Calculated properties

According to DFT (r2SCAN), CsBrCl2 in P63/mmc (+1% biaxial strain in the (0001) plane) (remark: doubtful) has a direction-averaged hole mass m_h (harmonic mean) of 2.299 m0.
At the DFT (LDA) level, NaLiAl2Te4 in I-4 shows a direction-averaged hole mass m_h (harmonic mean) of 0.472 m0.
According to HSE06+D3, C13H16Ru in P212121, No. 19 (at 4 GPa) (remark: doubtful) has a direction-averaged hole mass m_h (harmonic mean) of 5.820 m0.
At the DFT (PBEsol) level, Cs2ZnGeTe4 in I-42m, No. 121 shows a direction-averaged hole mass m_h (harmonic mean) of 0.455 m0, a Voigt–Reuss–Hill shear modulus of 8.57 GPa, an E_VRH of 22.23 GPa, a C11 of 29.94 GPa and a C12 of 11.83 GPa.
At the rMS-RPBEl level, AgSc3As2Se2 in P-4m2, No. 115 shows a direction-averaged hole mass m_h (harmonic mean) of 1.023 m0.
According to HLE17, ZrSnS4 in Pmn21, No. 31 has a direction-averaged hole mass m_h (harmonic mean) of 0.867 m0.
At the DFT (LDA) level, C10H22 in P-1 shows a direction-averaged hole mass m_h (harmonic mean) of 2.447 m0.
At the TM level, Na3MnO4 in I-42m shows a direction-averaged hole mass m_h (harmonic mean) of 3.412 m0 and a maximum atom-resolved spin moment of 1.600 μB.